DFT results

Calculations on C4H6N6S3 in C2/c, #15 with rVV10 yield a unit cell volume of 889.8 Å³ and a number of formula units Z of 4.
With r2SCAN+rVV10, we obtain for Y5Zr4N8F2 in R-3m a unit cell volume (hexagonal axes) of 752.4 Å³ and a number of atoms in the cell of 57.
Calculations on BaGa4Se7 in Pc, #7 with r2SCAN0 yield a unit cell volume (Z = 2) of 639.8 Å³.
With PBE, we obtain for CsAuCuI3 in Ama2 a unit cell volume of 943.2 Å³ and a number of atoms in the cell of 24.